Simulation summary

| crystal | symmetry | theory | result |
|---|---|---|---|
| Au2Pd8Fe | C2/m | r²SCAN with spin–orbit coupling | Au orbital moment for magnetization along the b axis 0.018 μ_B |
| RhCo2Rb2S4 | Fmmm | r²SCAN with spin–orbit coupling | orbital contribution to the Co magnetic moment with spins oriented along the a axis 0.027 μ_B; orbital contribution to the Rh magnetic moment with spins oriented along the a axis 0.001 μ_B; orbital contribution to the S magnetic moment with spins oriented along the a axis 0.002 μ_B; Co orbital moment for magnetization along the b axis 0.016 μ_B; Rh orbital moment for magnetization along the b axis 0.008 μ_B; S orbital moment for magnetization along the b axis 0.002 μ_B |
| NiPdAu | Cmcm | r²SCAN with spin–orbit coupling | Ni orbital magnetic moment (spin quantization axis along c) 0.057 μ_B; orbital contribution to the Ni magnetic moment with spins oriented along the a axis 0.056 μ_B |
| Cu5Pd6Co | Immm | r²SCAN with spin–orbit coupling | orbital contribution to the Co magnetic moment with spins oriented along the a axis 0.059 μ_B; Co orbital moment for magnetization along the b axis 0.058 μ_B |
| VNi6Ir | Amm2 | r²SCAN with spin–orbit coupling | V orbital magnetic moment (spin quantization axis along c) 0.003 μ_B |
| PdVTi2 | Ama2 | r²SCAN with spin–orbit coupling | V orbital magnetic moment (spin quantization axis along c) -0.024 μ_B; Pd orbital magnetic moment (spin quantization axis along c) 0.003 μ_B; V orbital moment for magnetization along the b axis -0.022 μ_B; Pd orbital moment for magnetization along the b axis 0.004 μ_B |
| IrMnCrSi | F-43m | r²SCAN with spin–orbit coupling | orbital contribution to the Cr magnetic moment with spins oriented along the a axis 0.047 μ_B; orbital contribution to the Mn magnetic moment with spins oriented along the a axis 0.039 μ_B |
| CrFeO3 | R-3 | r²SCAN with spin–orbit coupling | Cr orbital magnetic moment (spin quantization axis along c) -0.028 μ_B; orbital contribution to the Cr magnetic moment with spins oriented along the a axis -0.028 μ_B |
| AuNi2CoN | P4/mmm | r²SCAN with spin–orbit coupling | orbital contribution to the N magnetic moment with spins oriented along the a axis 0.004 μ_B |
| LiFeCr4O8 | F-43m | r²SCAN with spin–orbit coupling | Cr orbital moment for magnetization along [1 −1 −1] -0.024 μ_B; Cr orbital moment for magnetization along [110] -0.025 μ_B |
| Pt6NiMn | P4/mmm | r²SCAN with spin–orbit coupling | Ni orbital magnetic moment (spin quantization axis along c) 0.047 μ_B |
| Rh2NiCr2 | C2/m | r²SCAN with spin–orbit coupling | Rh orbital moment for magnetization along the b axis 0.002 μ_B |
| V4W3Fe | P4/mmm | r²SCAN with spin–orbit coupling | Fe orbital magnetic moment (spin quantization axis along c) 0.049 μ_B; orbital contribution to the Fe magnetic moment with spins oriented along the a axis 0.058 μ_B |
| CrSrLiF6 | P312 | r²SCAN with spin–orbit coupling | Cr orbital magnetic moment (spin quantization axis along c) -0.026 μ_B; Cr orbital moment for magnetization along [1 −1 0] -0.026 μ_B |
| ScZrCo2 | P4/mmm | r²SCAN with spin–orbit coupling | Co orbital magnetic moment (spin quantization axis along c) 0.043 μ_B; orbital contribution to the Co magnetic moment with spins oriented along the a axis 0.043 μ_B |
| Pd9FeHf2 | P4/mmm | r²SCAN with spin–orbit coupling | orbital contribution to the Fe magnetic moment with spins oriented along the a axis 0.060 μ_B |
| Ni3CoLa2As4 | P-4m2 | r²SCAN with spin–orbit coupling | Co orbital magnetic moment (spin quantization axis along c) 0.069 μ_B; orbital contribution to the Co magnetic moment with spins oriented along the a axis 0.061 μ_B |
| CrCoNiGa | F-43m | r²SCAN with spin–orbit coupling | orbital contribution to the Cr magnetic moment with spins oriented along the a axis -0.017 μ_B; orbital contribution to the Co magnetic moment with spins oriented along the a axis 0.030 μ_B; orbital contribution to the Ni magnetic moment with spins oriented along the a axis 0.019 μ_B |
| GaV6As | Pm-3 | r²SCAN with spin–orbit coupling | orbital contribution to the V magnetic moment with spins oriented along the a axis -0.003 μ_B |
| Ni10ScLa | Pmmm | r²SCAN with spin–orbit coupling | orbital contribution to the Sc magnetic moment with spins oriented along the a axis -0.003 μ_B; Sc orbital moment for magnetization along the b axis -0.003 μ_B |
| Ga8FeZr2 | P4/mmm | r²SCAN with spin–orbit coupling | Zr orbital magnetic moment (spin quantization axis along c) -0.001 μ_B; orbital contribution to the Zr magnetic moment with spins oriented along the a axis -0.003 μ_B |
| La2Co3NiP4 | P-4m2 | r²SCAN with spin–orbit coupling | Ni orbital magnetic moment (spin quantization axis along c) 0.027 μ_B; orbital contribution to the Ni magnetic moment with spins oriented along the a axis 0.008 μ_B |
| Cu2Pt3Ni | P4/mmm | r²SCAN with spin–orbit coupling | Cu orbital magnetic moment (spin quantization axis along c) -0.003 μ_B; orbital contribution to the Cu magnetic moment with spins oriented along the a axis -0.007 μ_B |
| SnCrRbTe3 | P21/m | r²SCAN with spin–orbit coupling | Cr orbital moment for magnetization along the b axis 0.021 μ_B |
| VMnFeIr | F-43m | r²SCAN with spin–orbit coupling | orbital contribution to the V magnetic moment with spins oriented along the a axis -0.027 μ_B; orbital contribution to the Mn magnetic moment with spins oriented along the a axis 0.034 μ_B; orbital contribution to the Fe magnetic moment with spins oriented along the a axis 0.034 μ_B; orbital contribution to the Ir magnetic moment with spins oriented along the a axis 0.032 μ_B |
| Pt2PdV | I4/mmm | r²SCAN with spin–orbit coupling | V orbital moment for magnetization along [110] 0.023 μ_B; V orbital moment for magnetization along [1 −1 0] 0.052 μ_B |
| In5CoTi | P4/mmm | r²SCAN with spin–orbit coupling | Co orbital magnetic moment (spin quantization axis along c) 0.063 μ_B; orbital contribution to the Ti magnetic moment with spins oriented along the a axis -0.027 μ_B |